Crystal & Symmetry & System & Method & net magnetic moment μ [μB/atom] \\
\hline
La2InTe & R-3m & - & r²SCAN & 0.00 \\
Sc2AlSi2 & P4/mbm & - & r²SCAN & 0.00 \\
URb$_{2}$Br$_{6}$ & Fm$\bar{3}$m & (001) biaxial strain, ε = +1.5% & r²SCAN & 0.22 \\
Sr2CoSbO6 & I4/m & on the lattice of Sr2CoBiO6 & BLYP & 0.38 \\